LaMn3Ge2 (P63/mmc) by GGA-PBEsol → K<sub>0</sub> 119 GPa
YBiO3 (R3c), (10-10) surface by r²SCAN → surface energy γ 0.9 J/m2
NbTeBr<sub>3</sub> (P2/c, No. 13) by r2SCAN+rVV10 → principal component of the electric field gradient at the niobium site -12.7 ×10²¹ V/m², asymmetry parameter of the electric field gradient at Nb 0.29, Nb quadrupolar coupling constant C<sub>Q</sub> (absolute value) 98.0 MHz, Nb NQR frequency ν<sub>NQR</sub> (highest line) 16.2 MHz, principal component of the electric field gradient at the tellurium site 48.0 ×10²¹ V/m², asymmetry parameter of the electric field gradient at Te 0.35
AuCu2 (I4/mmm), (110) surface, 6.5 Å film by HSE (remark: doubtful) → work function Φ 4.8 eV
Ti<sub>8</sub>ZnBi<sub>2</sub> (C2/m, No. 12) by r²SCAN → Bi quadrupolar coupling constant C<sub>Q</sub> (absolute value) 170 MHz, Bi NQR frequency ν<sub>NQR</sub> (highest line) 28.3 MHz
Rb3EuSi2O7 (P63/mmc) by r²SCAN → n(Rb 4p) per atom summed over filled states 5.9, centroid of the occupied Rb 4p PDOS (E<sub>VBM</sub> = 0) -9.37 eV, n(Eu 5d) per atom summed over filled states 1.3, centroid of the occupied Eu 5d PDOS (E<sub>VBM</sub> = 0) -2.88 eV, n(Eu 4f) per atom summed over filled states 6.2, centroid of the occupied Eu 4f PDOS (E<sub>VBM</sub> = 0) -0.86 eV
Ca<sub>11</sub>Al<sub>14</sub>O<sub>32</sub> (C2, No. 5), neutral O vacancy, oxygen-rich environment by r²SCAN → energy of formation 6.0 eV
La<sub>5</sub>Sb<sub>4</sub>S (Immm, No. 71) by r2SCAN+rVV10 → K<sub>0</sub> 61 GPa
Ge<sub>40</sub>As<sub>13</sub>Te<sub>16</sub>S<sub>31</sub> glass (at.%) by r2SCAN+rVV10 (remark: a learned potential made the glass; its conductivities tend to be high) → 300 K min. thermal conductivity (Cahill-Pohl) 0.38 W/m·K, Cahill-Pohl minimum thermal conductivity at high temperature 0.39 W/m·K, v<sub>L</sub> 2.95 km s⁻¹, S-wave velocity 1.66 km s⁻¹
SrWN<sub>3</sub> (P1, No. 1), electrons in the conduction band by r2SCAN + spin-orbit coupling (remark: The undoped crystal's own electrons and holes change the coefficient by 10 μV/K or more up to 10¹⁸ per cm³ at 900 K, and the second set's often at heavier doping and lower temperature too. Those values hang on the gap, and on giving electrons and holes the same relaxation time. r2SCAN usually makes a gap too narrow. HSE06 gives these bands a gap of 1.92 eV) → S at carrier concentration 1e+18 cm⁻³ and T = 600 K -678 uV/K, S at carrier concentration 1e+19 cm⁻³ and T = 600 K -479 uV/K, S at carrier concentration 1e+20 cm⁻³ and T = 600 K -283 uV/K, S at carrier concentration 1e+21 cm⁻³ and T = 600 K -100 uV/K
Cr<sub>2</sub>Ta<sub>2</sub>C<sub>3</sub> (C2/m, No. 12), (010) biaxial strain, ε<sub>∥</sub> = +3%, ε<sub>⊥</sub> = 0 by SevenNet-l3i5 (machine-learned potential) → strain energy 31.49 meV atom⁻¹, mean in-plane stress (negative in compression) 14.03 GPa
Ca<sub>4</sub>IrO<sub>6</sub> (R-3c, No. 167) by r²SCAN → average phonon frequency of the Ca atoms 215 cm^-1, average phonon frequency of the Ir atoms 193 cm^-1, average phonon frequency of the O atoms 386 cm^-1
SrMo<sub>2</sub>O<sub>2</sub>(P<sub>2</sub>O<sub>7</sub>)<sub>2</sub> (P2<sub>1</sub>/c, No. 14) by r2SCAN+U and HSE06 → highest polar longitudinal optical phonon frequency 1271 cm^-1
lithium hafnate (C2/c, No. 15) by r²SCAN → V/N 10 A^3/atom
α-arsenic telluride (C2/m, No. 12) by r2SCAN+rVV10 → largest principal value of the r2SCAN BTE lattice thermal conductivity tensor at room temperature 2.12 W/m·K
LaV3O9 (P21/m) by a fit to the RPA's screening (on r2SCAN's bands) → inverse screening radius 1.37 Å⁻¹
La<sub>2</sub>MgNi<sub>4</sub>As<sub>3</sub> (P-4m2, No. 115) by r²SCAN → unscreened Drude plasma frequency ħω_p 3.29 eV, minimum principal-axis bare plasma energy ħω_p,min 2.80 eV, first (lowest) plasmon energy 15.21 eV, solar absorptance at zero transmittance 50 %, daylight transmittance of a 10 nm film 29 %, bandwidth of hyperbolic dispersion 0.00 eV
Lu3Ni2O6 (I4/mmm), on the lattice of La3Ni2O6 by HSE (remark: doubtful) → spin polarization near the Fermi level 100 %, maximum site-projected spin moment 0.594 Bohr magnetons
Pt<sub>2</sub>Ge (I4/mmm, No. 139), constrained to the Pt<sub>2</sub>Si lattice by HSE → N(E) within ~0.2 eV of E<sub>F</sub> 0.208 states/eV per atom, Fermi velocity averaged over the Fermi surface 12.38 10⁵ m/s
Zn3In2F8 (C2/m) by DD-r2SCANH with spin-orbit coupling → calculated band gap E<sub>g</sub> 5.0 eV
ScAu<sub>8</sub> (I4/mmm, No. 139) by r²SCAN → real part of the dielectric function at 633 nm -9.1, imaginary relative permittivity (2nk) at 633 nm 9.5
Sr<sub>3</sub>Pd<sub>2</sub>Ag<sub>4</sub> (C2/m, No. 12) by r²SCAN → interband contribution to ε<sub>2</sub> at 3 eV 6.6, interband contribution to ε<sub>2</sub> at 5 eV 2.7
Rb<sub>3</sub>LiU<sub>2</sub>Te<sub>6</sub> (C2/m, No. 12) by r2SCAN+rVV10 → V/N 37 A^3/atom
In4S3 (Pnnm) by r2SCAN+rVV10 → formation enthalpy -0.6 eV/atom
UAu<sub>4</sub>Al (F-43m, No. 216) by rMS-RPBEl → N(E) within ~0.2 eV of E<sub>F</sub> 1.345 states/eV per atom, spin polarization near the Fermi level 87.21 %, maximum site-projected spin moment 2.538 Bohr magnetons
AgAlGe2O6 (C2/c), holes by HSE06 + spin-orbit coupling → S at carrier concentration 1e+18 cm⁻³ and T = 300 K 651 uV/K, S at carrier concentration 1e+19 cm⁻³ and T = 300 K 453 uV/K, S at carrier concentration 1e+20 cm⁻³ and T = 300 K 259 uV/K, S at carrier concentration 1e+21 cm⁻³ and T = 300 K 89 uV/K
Y(SeO3)F (P21/m), interstitial O by HSE → (0/2-) level relative to the valence band maximum 3.29 eV, (0/2-) level's depth below the conduction band minimum 2.20 eV
C2H4LiN5O6 (C2/c) by r2SCAN+rVV10 → energy offset between the first and second valence bands 0.04 eV
LaTcSi (P4/nmm, No. 129) by r²SCAN → n(La 5d) per atom summed over filled states 2.2, centroid of the occupied La 5d PDOS (E<sub>F</sub> = 0) -2.19 eV, n(La 4f) per atom summed over filled states 0.2, centroid of the occupied La 4f PDOS (E<sub>F</sub> = 0) -1.64 eV, n(Tc 4d) per atom summed over filled states 6.3, centroid of the occupied Tc 4d PDOS (E<sub>F</sub> = 0) -2.07 eV
Cs2PaSe3 (Cmcm) by r2SCAN+rVV10 → calculated band gap E<sub>g</sub> 0.5 eV
NiZn2 (Cmcm) by r²SCAN → D(E<sub>F</sub>) 0.29 per eV per atom
Al<sub>2</sub>SiO<sub>5</sub> (Pmmn, No. 59) by r²SCAN → net magnetic moment μ 0.0 Bohr magnetons per atom